DFT results

compound	symmetry	case	theory	result
Cu₃PS₄	Pmn2₁, no. 31	Br-on-S substitution, Wyckoff position 4b at (0.24, 0.67, 0.62)	HSE06	transition level above valence band (+1/0) 0.77 eV; transition level below conduction band (+1/0) 1.47 eV; transition level above valence band (0/-1) 1.00 eV; transition level below conduction band (0/-1) 1.24 eV
In₂Se₂Te	I4₁md, no. 109	F-on-Te substitution	HSE06	transition level above valence band (+1/-1) 1.28 eV; transition level below conduction band (+1/-1) 0.93 eV